First-principles data

Si3Ge (112) [P-4m2] [diamond structure (110)] covered by YSi2 (10-11) [P6/mmm] by r2SCAN+rVV10 (remark: this method failed a lab check: work of separation) -> ideal work of separation 1.71 J/m²
BaAgP (10-10) [P6_3/mmc] covered by PtCoO2 (11-20) [R-3m] by r2SCAN+rVV10 (remark: this method failed a lab check: work of separation) -> ideal work of separation 1.11 J/m²
P63mc CdS(11-20) on Pnma BiCuS2(001) by r2SCAN+rVV10 -> ideal work of separation 0.35 J/m², closest atomic contact across the interface 2.35 Å, potential step due to the interface dipole -0.10 eV
I4/mmm WSi2(110) on C2/c LaNbO4(010), fit 2 by r2SCAN+rVV10 (remark: this method failed a lab check: work of separation) -> ideal work of separation 1.13 J/m²
Sb2TeSe2 (0001) [R3m] covered by ZrGeTe4 (010) [Cmc2_1] by r2SCAN+rVV10 -> ideal work of separation 0.20 J/m², closest atomic contact across the interface 3.54 Å
Sr2NI (10-14) [R-3m] covered by TmNiSb (110) [F-43m] by r2SCAN+rVV10 -> ideal work of separation 0.851 J/m², closest atomic contact across the interface 2.21 Å, potential step due to the interface dipole 1.28 eV
Si3N4 (10-10) [P6_3/m] covered by Si (100) [Fd-3m], fit 2 by r2SCAN+rVV10 -> ideal work of separation 2.69 J/m², closest atomic contact across the interface 1.82 Å, potential step due to the interface dipole 0.0359 eV
F-43m CdTe(110) on P42/m PdS(101) by r2SCAN+rVV10 -> ideal work of separation 1.02 J/m², closest atomic contact across the interface 2.57 Å, potential step due to the interface dipole -0.627 eV
BaTiO3 (110) [P4mm] covered by HfO2 (10-1) [P2_1/c] by r2SCAN+rVV10 -> ideal work of separation 2.15 J/m², closest atomic contact across the interface 1.88 Å
Sb2Se3 (101) [Pnma] covered by CaF2 (110) [Fm-3m] by r2SCAN+rVV10 -> ideal work of separation 0.221 J/m², closest atomic contact across the interface 2.66 Å, potential step due to the interface dipole -0.836 eV
Ba3MgNb2O9 (11-20) [P-3m1] covered by InP (110) [F-43m] by r2SCAN+rVV10 -> ideal work of separation 0.99 J/m², closest atomic contact across the interface 2.18 Å, potential step due to the interface dipole 1.18 eV
I4/m Nb5Te4(100) on I41/amd WB(001) by r2SCAN+rVV10 -> ideal work of separation 1.28 J/m², closest atomic contact across the interface 2.30 Å, contact potential difference -0.631 eV